PET-OMat-S (machine-learned potential) predicts that rhombohedral ordered Sn3Sb0.5As1.5 (R-3m, #166) has a lowest ω_opt(Γ) (< 0 if imaginary) of 25.45 1/cm.

PET-OMat-S (machine-learned potential) predicts that tetragonal Al2 Ni1 Rh1 (P4/mmm, #123) has a lowest ω_opt(Γ) (< 0 if imaginary) of 146.6 1/cm.

r²SCAN gives tetragonal C1 Hf1 N1 Ti1 (P4/mmm, #123) a lowest ω_opt(Γ) (< 0 if imaginary) of 224.1 1/cm.

PBEsol predicts that half-Heusler LiZnAs (F-43m) (-1% biaxial strain in the (001) plane) has a lowest ω_opt(Γ) (< 0 if imaginary) of 185.5 1/cm, an average lattice thermal conductivity at room temperature of 7.388 W m⁻¹ K⁻¹, a κph(300 K) perpendicular to the c axis of 7.288 W m⁻¹ K⁻¹, a c-axis phonon thermal conductivity κph at room temperature of 7.589 W m⁻¹ K⁻¹ and a lattice thermal conductivity (κxx + κyy + κzz)/3 at room temperature with one isotope per element of 7.567 W m⁻¹ K⁻¹.

PBEsol predicts that Ru2Ti3 (I4/mmm) has a lowest ω_opt(Γ) (< 0 if imaginary) of 136.3 1/cm, a 300 K lattice-scattering resistivity in the basal plane of 7.995 micro-ohm cm, a phonon-limited resistivity along the c axis at room temperature of 45.83 micro-ohm cm, an electron-phonon coupling constant λ of 0.170 and a conduction-electron mean free path at room temperature of 14.28 nm.

PBEsol predicts that rutile-type zinc(II) fluoride (at 16 GPa) has a lowest ω_opt(Γ) (< 0 if imaginary) of -104.2 1/cm.

PET-OMat-S (machine-learned potential) gives Fe2PtPd5 (P4/mmm) a lowest ω_opt(Γ) (< 0 if imaginary) of 95.88 1/cm.

PBEsol gives Mo2IrCu (P4mm) a lowest ω_opt(Γ) (< 0 if imaginary) of 45.59 1/cm.

EAM (force field) predicts that orthorhombic Al2 Co1 Ni2 Ti1 (Amm2, #38) (remark: doubtful: it relaxed to a cell whose proportions differ from the given one's by over 8%) has a lowest ω_opt(Γ) (< 0 if imaginary) of -55.72 1/cm.

PET-OMat-S (machine-learned potential) gives W2ReO9 (Cmmm) a lowest ω_opt(Γ) (< 0 if imaginary) of 29.57 1/cm.

MACE-MPA-0 (machine-learned potential) gives tetragonal Al2 Rh1 Ti1 (P4/mmm, #123) a lowest ω_opt(Γ) (< 0 if imaginary) of 85.24 1/cm.

PET-OMAD-S+D3(BJ) (machine-learned potential) predicts that InAl2AsSb2 (I-4m2) has a lowest ω_opt(Γ) (< 0 if imaginary) of 39.86 1/cm, an average lattice thermal conductivity at room temperature of 8.131 W m⁻¹ K⁻¹, a κph(300 K) perpendicular to the c axis of 9.849 W m⁻¹ K⁻¹ and a lattice thermal conductivity (κxx + κyy + κzz)/3 at room temperature with one isotope per element of 8.169 W m⁻¹ K⁻¹.

In experiments on unstrained CdTe (F-43m), the thermal conductivity is 5.9 W/(m K) (300 K). In experiments on unstrained CdTe (zincblende, F-43m), the thermal conductivity is 0.06 W/(cm K). PET-OMAD-S (machine-learned potential) gives cadmium(II) telluride (biaxially strained by +3% in the (001) plane) a lowest ω_opt(Γ) (< 0 if imaginary) of 135.4 1/cm, an average lattice thermal conductivity at room temperature of 6.023 W m⁻¹ K⁻¹, a κph(300 K) perpendicular to the c axis of 6.186 W m⁻¹ K⁻¹, a c-axis phonon thermal conductivity κph at room temperature of 5.697 W m⁻¹ K⁻¹ and a lattice thermal conductivity (κxx + κyy + κzz)/3 at room temperature with one isotope per element of 6.147 W m⁻¹ K⁻¹.

PBE+D3(BJ) gives ZnHgSe2 (P3m1) a lowest ω_opt(Γ) (< 0 if imaginary) of 26.92 1/cm.

rev-vdW-DF2 gives orthorhombic ordered Si0.5Ge0.25Sn0.25 (Pmm2, #25) (biaxially strained by +0.75% in the (001) plane) a lowest ω_opt(Γ) (< 0 if imaginary) of 75.42 1/cm.

PET-OMat-S+D3(BJ) (machine-learned potential) gives trigonal ordered HfS1.6Se0.4 (P-3m1, #164) a lowest ω_opt(Γ) (< 0 if imaginary) of 15.48 1/cm.

PBEsol gives trigonal C2 Ge1 Zr1 (P3m1, #156) a lowest ω_opt(Γ) (< 0 if imaginary) of 118.7 1/cm, an average lattice thermal conductivity at room temperature of 44.53 W m⁻¹ K⁻¹, a κph(300 K) perpendicular to the c axis of 52.77 W m⁻¹ K⁻¹, a c-axis phonon thermal conductivity κph at room temperature of 28.07 W m⁻¹ K⁻¹ and a lattice thermal conductivity (κxx + κyy + κzz)/3 at room temperature with one isotope per element of 51.87 W m⁻¹ K⁻¹.

MACE-MPA-0 (machine-learned potential) gives D022 vanadium trialuminide (-2.4% strain applied along the [110] axis) a lowest ω_opt(Γ) (< 0 if imaginary) of 204.4 1/cm.

CHGNet 0.3.0 (machine-learned potential) predicts that hcp Hf (P63/mmc) (at 1 GPa) has a lowest ω_opt(Γ) (< 0 if imaginary) of 33.75 1/cm.

PBEsol gives trigonal Be2 Mg1 N2 (P-3m1, #164) (-1% strain applied along the [0001] axis) a lowest ω_opt(Γ) (< 0 if imaginary) of 332.7 1/cm, an average lattice thermal conductivity at room temperature of 44.14 W m⁻¹ K⁻¹, a κph(300 K) perpendicular to the c axis of 50.09 W m⁻¹ K⁻¹, a c-axis phonon thermal conductivity κph at room temperature of 32.24 W m⁻¹ K⁻¹ and a lattice thermal conductivity (κxx + κyy + κzz)/3 at room temperature with one isotope per element of 46.35 W m⁻¹ K⁻¹.

rigid-ion Morse (force field) gives orthorhombic ordered Ge0.5Si0.5O2 (Cmmm, #65) (uniaxially strained by +2% along [001], zero transverse strain) a lowest ω_opt(Γ) (< 0 if imaginary) of 113.2 1/cm.

PBEsol gives tetragonal ordered In0.5Sc0.5N (P-4m2, #115) a lowest ω_opt(Γ) (< 0 if imaginary) of 160.3 1/cm, a direction-averaged optical dielectric constant of 6.888, an average lattice thermal conductivity at room temperature of 54.40 W m⁻¹ K⁻¹, a κph(300 K) perpendicular to the c axis of 63.40 W m⁻¹ K⁻¹, a c-axis phonon thermal conductivity κph at room temperature of 36.38 W m⁻¹ K⁻¹ and a lattice thermal conductivity (κxx + κyy + κzz)/3 at room temperature with one isotope per element of 54.69 W m⁻¹ K⁻¹.

GFN1-xTB (tight binding) predicts that tetragonal Al2 As1 In1 P2 (I-4m2, #119) has a lowest ω_opt(Γ) (< 0 if imaginary) of 58.82 1/cm.

PBEsol predicts that orthorhombic Mo1 N2 Nb1 (Pmm2, #25) has a lowest ω_opt(Γ) (< 0 if imaginary) of 202.8 1/cm, an electron-phonon coupling constant λ of 0.479 and a conduction-electron mean free path at room temperature of 6.866 nm.